Computed values

LiMg4Os2H13 (P6_3/mmc, no. 194); DFT (r2SCAN); electron Fröhlich coupling constant: 3.05; e⁻ polaron binding energy: 154 meV; electron effective mass including polaronic renormalisation: 2.0 m_e; effective LO phonon energy ħω_LO: 48 meV
zircon-type yttrium orthovanadate, Mg-for-Y substitution; hybrid DFT (HSE06); E(+/-) - E_VBM: 1.18 eV; E_CBM - E(+/-): 3.39 eV
Sr2Bi2Se5 (P-3m1, no. 164); r2SCAN+rVV10; one-dimensional rms displacement of Sr atoms at 298 K: 0.097 angstrom; one-dimensional rms displacement of Bi atoms at 298 K: 0.115 angstrom; one-dimensional rms displacement of Se atoms at 298 K: 0.102 angstrom
Y2GaSi2 (C2/m); DFT (r2SCAN); heat of formation: -0.75 eV atom⁻¹
Co2Pd2Pt3 (C2/m, no. 12); DFT (r2SCAN); magnitude of the Co spin magnetic moment with spin-orbit coupling: 2.26 μ_B; magnitude of the Pd spin magnetic moment with spin-orbit coupling: 0.21 μ_B; magnitude of the Pt spin magnetic moment with spin-orbit coupling: 0.33 μ_B; total spin magnetization with SOC: 5.65 μB per formula unit
Rh2TeSeBr2 (Cm, no. 8); r2SCAN+rVV10; exfoliation energy (E_exf): 18.6 meV/Å²; exfoliation energy per atom: 75 meV per atom; exfoliation energy for a more favorable stacking order: 19.1 meV/Å²; ΔV_vac across the monolayer: 0.59 eV; layer thickness d (between outermost atomic centres): 2.97 angstrom
Fe3RhO6 (R3, no. 146); r2SCAN with spin-orbit coupling in second variation; r2SCAN orbital moment on the atom with the largest magnetic moment: 0.021 μ_B
ZrNb(PO4)3 (R3c, no. 161); DFT (r2SCAN); bulk modulus B: 94 GPa